According to PBEsol, Li4TaBiNb2O12 (R3) has a cell volume (hexagonal axes) of 645.0 Å³ and a number of atoms in the cell of 60.
At the r2SCAN level, O₆Rh₂U (P4₂/mnm, No. 136) shows a unit cell volume of 212.6 Å³ and a number of formula units Z of 2.
At the r2SCAN level, In$_3$Ni$_{12}$V (#123) shows a cell volume V of 194.6 Å³ and a number of atoms in the cell of 16.
At the EAM (force field) level, TaPtNi2 (P4/mmm) shows a volume of the conventional unit cell (4 atoms) of 52.33 Å³ and a volume per atom of 13.08 Å³.
At the r2SCAN level, NaZnP (P4/nmm) shows a volume of the conventional unit cell (Z = 2) of 111.5 Å³ and a volume per atom of 18.58 Å³.
According to RPBE, monoclinic double perovskite NbYbSr$_2$O$_6$ has a unit cell volume of 291.6 Å³, a number of formula units Z of 2 and a volume per atom of 14.58 Å³.
According to r2SCAN, Zr$_7$Hf (#187) has a unit cell volume of 187.0 Å³ and a number of formula units Z of 1.
At the SevenNet-l3i5 (machine-learned potential) level, GeSiO$_4$ (#20) shows a cell volume V of 369.4 Å³ and a number of atoms in the cell of 24.
According to LDA, IrHf2VO8 (Cmm2) has a unit cell volume of 264.2 Å³, a number of formula units Z of 2 and a volume per atom of 11.01 Å³.
According to optPBE-vdW, AlGa$_3$P$_2$Sb$_2$ (#156) has a cell volume (8 atoms) of 205.2 Å³ and a volume per atom of 25.65 Å³.
At the PBEsol level, Au$_3$Ta (#187) shows a unit-cell volume (4 atoms) of 68.66 Å³ and a volume per atom of 17.17 Å³.
At the PBE level, ZnMn2O4 (I41/amd) shows a unit cell volume (28 atoms) of 310.5 Å³ and a volume per atom of 11.09 Å³.
According to r2SCAN+D4, P$_{14}$S$_6$ (#8) has a cell volume of 1017 Å³ and a number of formula units Z of 2.
According to rVV10, MoZrPdSe$_6$ (#156) has a unit cell volume of 207.2 Å³ and a number of formula units Z of 1.
According to MACE-MPA-0 (machine-learned potential), SrCaIrO4 (I4mm) has a unit cell volume of 191.2 Å³ and a number of atoms in the cell of 14.
According to r2SCAN+U, CrPdRbF$_6$ (#129) has a cell volume (Z = 2) of 276.3 Å³.
According to SOGGA11, KRbAuBr3Cl (Pm) has a unit cell volume of 327.9 Å³ and a number of formula units Z of 1.
At the PBEsol level, Pb3SnO (Pm-3m) shows a volume of the conventional unit cell of 124.5 Å³ and a number of atoms in the cell of 5.
According to r2SCAN, MoVF$_6$ (#148) has a volume of the unit cell (hexagonal axes, 24 atoms) of 314.9 Å³.
At the r2SCAN level, Li2PdO2 (Immm) shows a unit cell volume of 103.1 Å³ and a number of atoms in the cell of 10.
At the r2SCAN+U level, MoYF$_6$ (#148) shows a conventional cell volume (hexagonal axes, 24 atoms) of 428.9 Å³.
At the PBEsol level, Zr$_4$Hf$_4$CN (#12) shows a conventional cell volume (20 atoms) of 365.4 Å³.
At the PBEsol level, stannic sulfide (#33) shows a volume of the unit cell (Z = 4) of 327.9 Å³.
According to r2SCAN, PdAgNi$_8$La$_4$Sb$_6$ (#121) has a unit cell volume (40 atoms) of 782.9 Å³.